First-principles data

NiAs-type magnesium selenide was studied in PBEsol, where its unit cell volume (4 atoms) equals 81.23 Å³.